crystal & symmetry & case & theory & intraband plasma frequency [eV] \\
\hline
BaPd2Ge2 & I4/mmm & wavelength: 633, thickness: 10 & PBEsol, from the optical spectrum & 4.88 \\
CaMoB4 & P6/mmm & - & r2SCAN, from the optical spectrum & 4.63 \\
KMoO3 & Pm-3m & wavelength: 633, thickness: 10 & PBEsol, from the optical spectrum & 5.12 \\
MgPt4Ga4 & R-3m & - & r2SCAN, from the optical spectrum & 5.76 \\